DFT results

crystal & space group & theory & remark & result \\
\hline
La3CuSnO7 & P6_3, no. 173 & r2SCAN & - & magnetic moment per formula unit 0.00 μB \\
CsRbNiF5 & Imm2 & r2SCAN & another spin order may be lower & magnetic moment 1.00 μB per formula unit \\